AgGe₂Te₄ (space group P-42m, #111) | r²SCAN+rVV10 | hyperbolic window width 0.00 eV | average interband ε₂ between 800 and 2500 nm 5.0
CrO₃ (space group C2/c, #15) | r2SCAN | r2SCAN band gap without spin-orbit coupling 2.57 eV; vs experiment: CrO3 (phase not stated): optical gap 2.0 eV (crystalline phase)
Y₄Co₄Ga (space group C2/m, #12) | r2SCAN | per-atom electron population of the occupied Y(4d) states 2.1 | Y 4d-band center vs. E_F (occupied states) -1.90 eV | per-atom electron population of the occupied Co(3d) states 7.8 | Co 3d-band center vs. E_F (occupied states) -2.05 eV | per-atom electron population of the occupied Ga(4s) states 1.2 | Ga 4s-band center vs. E_F (occupied states) -6.95 eV
Ca₂MgAu₂Al₃ (space group Cm, #8) | r2SCAN | ε′(633 nm) 1.5 | imaginary part of the dielectric function at 633 nm 16
TaCoPd (space group C2/m, #12) | r2SCAN | DOS at the Fermi level (SOC included) 0.33 per eV per atom
C₄H₅IN₂O (space group P-1, #2), under biaxial strain of -3% in the (010) plane | r²SCAN+D3(BJ)-ATM | conduction-band effective mass 1.46 m₀
SrPd₅ (space group P6/mmm, #191) | vdW-DF-cx | calculated E_gap 0.00 eV
PuHO (space group P4/nmm, #129) | r²SCAN shifted to the HSE06 gap | n(E ⊥ c) at 589 nm 3.00 | index of refraction along c at a wavelength of 589 nm 3.51
cubic HfPdSn(100) on top of rhombohedral Ca₂AsI(10-14) | r²SCAN+rVV10 | ideal work of separation 1.65 J m⁻² | shortest interfacial contact distance 2.70 Å | interface dipole potential 1.49 eV
Ca₃Mg₇Pt₄ (space group C2/m, #12) | r2SCAN | elastic tensor component C11 93.5 GPa | elastic tensor component C12 54.6 GPa | elastic tensor component C13 40.0 GPa | elastic tensor component C22 93.3 GPa | elastic tensor component C23 52.1 GPa | elastic tensor component C33 93.9 GPa
Mg2BrCl3 (space group R-3m), Br on Cl's site | r²SCAN+rVV10 with HSE06 band edges | emission bandwidth at 300 K for electron capture by a center of charge +1 0.60 eV
Y₂N (space group P-3m1, #164) | r²SCAN+rVV10 | energy of exfoliation 147.5 meV/Å^2 | exfoliation energy 524 meV/atom | monolayer DOS at E_F 0.66 per eV per atom | monolayer work function 3.78 eV | net magnetic moment of the monolayer 2.62 μB per formula unit
MgAlBO₄ (space group Pnma, #62), T = 300 K | r2SCAN | median mean free path Λ of thermal energy carriers 46 nm | median velocity of the phonons responsible for heat conduction 5.5 km/s | median phonon lifetime (heat-carrying modes) 7.1 ps
a-Sn₃₃.₃₃O₆₆.₆₇, V_Sn center, mean of the individual site values | HSE06 (remark: this method failed its lab check; a learned potential made the glass; often metastable) | (2−/3−) defect level above the top of the valence band 2.72 eV | (2−/3−) defect level below the bottom of the conduction band -0.42 eV | (2−/4−) defect level above the top of the valence band 2.40 eV | (2−/4−) defect level below the bottom of the conduction band -0.09 eV
Zr₃Ni₂PtZn₃ (space group P-62m, #189) | r2SCAN (remark: metallic, and in good metals electrons carry most of the heat) | PBEsol Wiedemann-Franz electronic thermal conductivity κ_el at 300 K 14 W m⁻¹ K⁻¹ | Pugh's ratio B/G 2.92 | longitudinal sound velocity 4.91 km/s | transverse acoustic velocity 2.38 km/s | average sound speed v_avg 2.68 km/s | Debye temperature θ_D 315 K | minimum phonon thermal conductivity 0.84 W m⁻¹ K⁻¹
BiCuSeO (space group P4/nmm, #129), under biaxial strain of -1.5% in the (001) plane | PBEsol | min. optical phonon freq. at Γ (imag. as negative) 57.34 cm^-1 | direction-averaged lattice contribution to the thermal conductivity at 300 K 2.243 W m⁻¹ K⁻¹ | phonon thermal conductivity κ_ph in the plane normal to c at 300 K 2.815 W m⁻¹ K⁻¹ | c-axis lattice thermal conductivity at 300 K 1.098 W m⁻¹ K⁻¹ | average κ_L at 300 K (isotopically pure) 2.246 W m⁻¹ K⁻¹; vs experiment: BiCuSeO (P4/nmm): thermal conductivity 0.9 W/(m K) (298 K, undoped, total), thermal conductivity 0.9 W/(m K) (298 K, total, undoped); unstrained BiCuSeO (P4/nmm): thermal conductivity 0.99 W/(m K)